{"compound": "mitrofanovite Pt3Te4", "space_group": "R-3m", "system": "dilute Sn solute", "method": "r²SCAN+rVV10", "remark": "it replaces Te; with a chemical potential of -0.65 eV for the replaced atom", "heat of solution with respect to the pure elemental solute [eV]": -0.42}